| Formula | Symmetry | Case | Theory | Result |
|---|---|---|---|---|
| BeCu₂S₄Si | No. 121 | beryllium-on-silicon antisite defect (Be_Si) | r2SCAN with HSE06 band edges | number of unpaired spins in charge state 0 2; number of unpaired spins in charge state -1 1; number of unpaired spins in charge state -2 0.00 |
| Cl₈Co₂HgK | No. 2 | - | r2SCAN+U+rVV10 | E_hull 104 meV atom⁻¹; density ρ 3.52 g/cm³; formation energy E_f calculated with spin–orbit coupling (SOC) -1.009 eV/atom |
| CdTe₅Zn₄ | No. 156 | - | r²SCAN | lattice contribution to the thermal conductivity along a at 300 K (Boltzmann transport, r2SCAN functional) 7.28 W m⁻¹ K⁻¹; κ_lat,b (300 K, BTE, r2SCAN) 7.28 W m⁻¹ K⁻¹; lattice thermal conductivity κ_L in the c direction at 300 K from the phonon BTE with the r2SCAN functional 4.50 W m⁻¹ K⁻¹; Λ_50 at 300 K (phonon BTE, r2SCAN) 110.4 nm; average lattice thermal conductivity κ_L at 300 K without isotope scattering (Boltzmann transport equation, r2SCAN) 6.56 W m⁻¹ K⁻¹; four-phonon scattering fraction for heat-carrying modes at 300 K from the Boltzmann transport equation with r2SCAN 20.2 % |
| Fe₅O₈ | No. 12 | - | r2SCAN+U | E_VBM − E_VBM(opposite spin) 0.32 eV; width of the fully spin-polarized energy window above the CBM 1.06 eV |
| δ-CW | - | - | LDA | softest optical mode frequency at q = 0 (negative if unstable) 599.5 cm-1 |
| junction between GaAs and AlP₀.₈₁₂₅Sb₀.₁₈₇₅ on a (001) GaAs substrate | - | - | HSE06 with spin–orbit coupling | valence-band edge of GaAs above that of AlP₀.₈₁₂₅Sb₀.₁₈₇₅ 0.449 eV; theoretical E_g(GaAs) 1.30 eV; theoretical E_g(AlP₀.₈₁₂₅Sb₀.₁₈₇₅) 1.52 eV |
| Co₂Fe₃ | No. 12 | biaxial ε_∥ = +2.4%, (001) plane | N12 | net magnetization 2.18 Bohr magnetons per atom |
| CoPd₂Sn | No. 216 | - | SCAN | DOS near E_F (about ±0.2 eV) 0.421 states/eV per atom; mean Fermi speed 8.640 10⁵ m/s; spin polarization P close to the Fermi level -15.28 %; highest spin moment of any atom 1.896 Bohr magnetons |
| La₃Pd₂Ru | No. 123 | - | r²SCAN | width of the hyperbolic region 0.00 eV; average interband ε₂ between 800 and 2500 nm 31 |
| Lu₈O₁₉Si₄ | No. 1 | - | r²SCAN | density ρ 7.36 g/cm³; signed distance to the hull of all other phases (positive above) 44 meV atom⁻¹; E_coh per atom 6.96 eV/atom |
| BeSe₄Zn₃ | No. 215 | ε = +3% along [001], all other strain components zero | LDA | theoretical VBM–CBM gap 1.44 eV |
| AuBa₂FO₂ | No. 166 | - | optB86b-vdW | ΔH_f -2.49 eV/atom |